Simulation summary

Formula  Space group  Functional  Result
Ba2AlGeP  P2_1/m  r2SCAN+rVV10  band gap pressure coefficient 7.4 meV/GPa; computed band gap volume deformation potential -0.24 eV; computed hydrostatic deformation potential of the lowest direct gap (dE/d ln V) 1.63 eV; bulk modulus −V(∂P/∂V) 31.7 GPa
SrYAuTe2Se  Cmcm  r2SCAN+rVV10  band gap pressure coefficient -46.3 meV/GPa; computed band gap volume deformation potential 2.31 eV; computed hydrostatic deformation potential of the lowest direct gap (dE/d ln V) 1.14 eV; bulk modulus −V(∂P/∂V) 49.9 GPa
KTlRuF6  I-4m2  r2SCAN  band gap pressure coefficient -5.7 meV/GPa; computed band gap volume deformation potential 0.13 eV; computed hydrostatic deformation potential of the lowest direct gap (dE/d ln V) 0.09 eV; relative change in magnetic moment per unit volumetric strain, (dM/M)/(dV/V) 0.02; bulk modulus −V(∂P/∂V) 22.2 GPa
AgAlSnSe4  I-4  r2SCAN+rVV10  band gap pressure coefficient 12.7 meV/GPa; computed band gap volume deformation potential -0.44 eV; computed hydrostatic deformation potential of the lowest direct gap (dE/d ln V) -0.44 eV; bulk modulus −V(∂P/∂V) 34.6 GPa
CrF3·9H2O  R3  r2SCAN+U+rVV10  band gap pressure coefficient 56.8 meV/GPa; computed band gap volume deformation potential -1.89 eV; computed hydrostatic deformation potential of the lowest direct gap (dE/d ln V) -1.96 eV; relative change in magnetic moment per unit volumetric strain, (dM/M)/(dV/V) -0.04; bulk modulus −V(∂P/∂V) 33.2 GPa
C6H12N2O8S3Zn  P2_1  r2SCAN+rVV10  band gap pressure coefficient -47.4 meV/GPa; computed band gap volume deformation potential 1.06 eV; computed hydrostatic deformation potential of the lowest direct gap (dE/d ln V) 1.11 eV; bulk modulus −V(∂P/∂V) 22.4 GPa
strontium carbide-II  C2/c  r2SCAN  band gap pressure coefficient -84.8 meV/GPa; computed band gap volume deformation potential 3.97 eV; computed hydrostatic deformation potential of the lowest direct gap (dE/d ln V) 4.20 eV; bulk modulus −V(∂P/∂V) 46.9 GPa
BaCu2SiSe4  I222  r2SCAN+rVV10  band gap pressure coefficient -112 meV/GPa; computed band gap volume deformation potential 3.59 eV; computed hydrostatic deformation potential of the lowest direct gap (dE/d ln V) 3.59 eV; bulk modulus −V(∂P/∂V) 32.2 GPa
Cs2NiF5  P4/mmm  r2SCAN+U  band gap pressure coefficient 26.5 meV/GPa; computed band gap volume deformation potential -0.65 eV; computed hydrostatic deformation potential of the lowest direct gap (dE/d ln V) -0.73 eV; relative change in magnetic moment per unit volumetric strain, (dM/M)/(dV/V) 0.10; bulk modulus −V(∂P/∂V) 24.4 GPa
Th3PN3  R-3  r2SCAN  band gap pressure coefficient -16.9 meV/GPa; computed band gap volume deformation potential 1.80 eV; bulk modulus −V(∂P/∂V) 106 GPa
Ba2SrCaO4  P2/m  r2SCAN  band gap pressure coefficient -32.5 meV/GPa; computed band gap volume deformation potential 2.80 eV; computed hydrostatic deformation potential of the lowest direct gap (dE/d ln V) 2.80 eV; bulk modulus −V(∂P/∂V) 86.0 GPa
perrhenyl fluoride (ReO3F)  P2/c  r2SCAN+rVV10  band gap pressure coefficient -74.9 meV/GPa; computed band gap volume deformation potential 1.45 eV; computed hydrostatic deformation potential of the lowest direct gap (dE/d ln V) 1.29 eV; bulk modulus −V(∂P/∂V) 19.3 GPa
Rb2MoO3(SeO3)  Pnma  r2SCAN  band gap pressure coefficient -87.4 meV/GPa; computed band gap volume deformation potential 2.30 eV; computed hydrostatic deformation potential of the lowest direct gap (dE/d ln V) 2.09 eV; bulk modulus −V(∂P/∂V) 26.3 GPa
CsVO2(SeO3)  P2_1  r2SCAN  band gap pressure coefficient 10.1 meV/GPa; computed band gap volume deformation potential -0.27 eV; computed hydrostatic deformation potential of the lowest direct gap (dE/d ln V) -0.15 eV; bulk modulus −V(∂P/∂V) 26.9 GPa
NiCoFeO4  Imma  r2SCAN+U  band gap pressure coefficient -5.2 meV/GPa; computed band gap volume deformation potential 1.04 eV; computed hydrostatic deformation potential of the lowest direct gap (dE/d ln V) 0.17 eV; relative change in magnetic moment per unit volumetric strain, (dM/M)/(dV/V) 1.01; bulk modulus −V(∂P/∂V) 200 GPa
Na2AgF6  P2_1/c  r2SCAN  band gap pressure coefficient 31.2 meV/GPa; computed band gap volume deformation potential -0.62 eV; computed hydrostatic deformation potential of the lowest direct gap (dE/d ln V) -0.62 eV; relative change in magnetic moment per unit volumetric strain, (dM/M)/(dV/V) 0.05; bulk modulus −V(∂P/∂V) 19.8 GPa